compound  symmetry  system  method  remark  result
Ta6O  C2/m  +2.4% biaxial strain in the (001) plane  r2SCAN  -  lowest optical phonon at the zone centre (negative if imaginary) 103.4 cm⁻¹
Hf<sub>2</sub>S<sub>3</sub>  R-3m, #166  -  r²SCAN+rVV10  -  lowest optical phonon at the zone centre (negative if imaginary) 76.29 cm⁻¹
Nb<sub>2</sub>VAu<sub>2</sub>  I4/mmm, #139  -  HSE06  -  lowest optical phonon at the zone centre (negative if imaginary) 63.76 cm⁻¹
Sc2SiS  R-3m  -  BEEF-vdW  -  lowest optical phonon at the zone centre (negative if imaginary) 182.2 cm⁻¹
vanadium disilicide  Fddd, #70  -1.5% equibiaxial strain in (100), other strain components zero  PBEsol  -  lowest optical phonon at the zone centre (negative if imaginary) 204.0 cm⁻¹
BaAu2Cu3  P6/mmm  -  PBEsol  -  lowest optical phonon at the zone centre (negative if imaginary) 51.87 cm⁻¹; resistivity from phonons at 300 K (in the basal plane) 22.30 μΩ cm; resistivity from phonons at 300 K (along c) 9.501 μΩ cm; electron-phonon coupling constant λ 0.360; electrons' mean free path at 300 K 9.093 nm
Pt3Al  Pm-3m  -3.6% biaxial strain in the (001) plane, other dimensions held  MEAM (force field)  -  lowest optical phonon at the zone centre (negative if imaginary) 145.6 cm⁻¹
Ga<sub>5</sub>AlAs<sub>4</sub>Sb<sub>2</sub>  Pmm2, #25  using the Ga<sub>5</sub>AlP<sub>4</sub>Sb<sub>2</sub> cell parameters  PBEsol  -  lowest optical phonon at the zone centre (negative if imaginary) 42.84 cm⁻¹
Zn2Cd3SSe4  Imm2  +1.5% biaxial strain in the (001) plane  Stillinger-Weber (force field)  -  lowest optical phonon at the zone centre (negative if imaginary) 65.51 cm⁻¹
SrVF<sub>6</sub>  R-3m, #166  -  r2SCAN  doubtful  lowest optical phonon at the zone centre (negative if imaginary) -640.4 cm⁻¹
LuHOSe  P21/m  -  r2SCAN  -  lowest optical phonon at the zone centre (negative if imaginary) 72.95 cm⁻¹; mean electronic relative permittivity 5.125; long-wavelength refractive index (mean over directions) 2.264
Ti<sub>2</sub>ZrVGe<sub>2</sub>  P-4m2, #115  -  PET-MAD-S 1.6 (machine-learned potential)  -  lowest optical phonon at the zone centre (negative if imaginary) 109.7 cm⁻¹
Mn2B  I4/mcm  +2% biaxial strain in the (100) plane  HSEsol  -  lowest optical phonon at the zone centre (negative if imaginary) -117.5 cm⁻¹
stannic sulfide  Pbcn, #60  -  PBEsol  -  lowest optical phonon at the zone centre (negative if imaginary) 40.87 cm⁻¹
In<sub>7</sub>Zn<sub>2</sub>  P-31m, #162  using the In<sub>7</sub>Pb<sub>2</sub> cell parameters  PET-OMat-S (machine-learned potential)  -  lowest optical phonon at the zone centre (negative if imaginary) -31.93 cm⁻¹
LaGa<sub>2</sub>  P6/mmm, #191  (11-20) plane strained biaxially by -2.4%  PBEsol  -  lowest optical phonon at the zone centre (negative if imaginary) 55.74 cm⁻¹